| crystal | space group | system | theory | result |
|---|---|---|---|---|
| Al₄PbBaS₈ | #89 | biaxially strained by -3% in the (100) plane | PBEsol | cell volume per atom 22.7 Å3/atom |
| CdHg₂Cs₃Br₉ | #164 | - | r2SCAN+rVV10 | ρ × λ (worst axis) 580 ×10⁻¹⁶ Ω m² |